DFT results

With DFT (r2SCAN), we obtain for Ti4SbAsN2 (P-6m2) an energy above hull (E_hull) of 114 meV per atom, a cohesive energy of 5.50 eV atom⁻¹, a D(EF) of 0.51 per eV per atom, a bare electronic specific heat coefficient γ of 9.68 mJ/(mol K²), a D_calc of 6.32 g/cm^3 and an energy of formation including the spin-orbit interaction of -1.282 eV atom⁻¹.

Calculations on SrPdPt2Si2 (P-3m1) with DFT (r2SCAN) yield an energy above hull (E_hull) of 33 meV per atom, a cohesive energy of 5.34 eV atom⁻¹, a D(EF) of 0.39 per eV per atom, a bare electronic specific heat coefficient γ of 5.52 mJ/(mol K²), a D_calc of 9.56 g/cm^3 and an energy of formation including the spin-orbit interaction of -0.887 eV atom⁻¹.

With r2SCAN+rVV10, we obtain for LiUNpSe4 (Imma) an energy above hull (E_hull) of 38 meV per atom, a cohesive energy of 4.93 eV atom⁻¹, a D(EF) of 0.18 per eV per atom, a bare electronic specific heat coefficient γ of 2.94 mJ/(mol K²) and a D_calc of 6.49 g/cm^3.

With DFT (r2SCAN), we obtain for SrPtIn3 (I4mm) an energy above hull (E_hull) of 33 meV per atom, a cohesive energy of 3.59 eV atom⁻¹, a D(EF) of 0.42 per eV per atom, a bare electronic specific heat coefficient γ of 4.95 mJ/(mol K²), a D_calc of 8.10 g/cm^3 and an energy of formation including the spin-orbit interaction of -0.644 eV atom⁻¹.

With r2SCAN+rVV10, we obtain for La6IrS5 (C2/m) an energy above hull (E_hull) of 10 meV per atom, a cohesive energy of 6.20 eV atom⁻¹, a D(EF) of 0.61 per eV per atom, a bare electronic specific heat coefficient γ of 17.4 mJ/(mol K²), a D_calc of 6.39 g/cm^3 and an energy of formation including the spin-orbit interaction of -2.165 eV atom⁻¹.

With DFT (r2SCAN), we obtain for ScHfPSe (R3m) an energy above hull (E_hull) of 101 meV per atom, a cohesive energy of 5.64 eV atom⁻¹, a D(EF) of 0.20 per eV per atom, a bare electronic specific heat coefficient γ of 1.92 mJ/(mol K²), a D_calc of 7.16 g/cm^3 and an energy of formation including the spin-orbit interaction of -1.560 eV atom⁻¹.

With DFT (r2SCAN), we obtain for Ca2Sn (P63/mmc) an energy above hull (E_hull) of 18 meV per atom, a cohesive energy of 3.22 eV atom⁻¹, a D(EF) of 0.09 per eV per atom, a bare electronic specific heat coefficient γ of 0.63 mJ/(mol K²), a D_calc of 3.67 g/cm^3 and an energy of formation including the spin-orbit interaction of -0.749 eV atom⁻¹. When Ca2Sn (Pnma) is measured, the density is 3.47 g/cm³ (single crystal, 273 K).

Calculations on NiRh2Pt (I4/mmm) with DFT (r2SCAN) yield an energy above hull (E_hull) of 47 meV per atom, a cohesive energy of 5.32 eV atom⁻¹, a D(EF) of 1.30 per eV per atom, a bare electronic specific heat coefficient γ of 12.28 mJ/(mol K²), a D_calc of 14.12 g/cm^3 and an energy of formation including the spin-orbit interaction of -0.023 eV atom⁻¹.